According to PBE+D3(BJ), ZrSeTe (P3m1) has a unit-cell volume (Z = 1) of 79.39 Å³.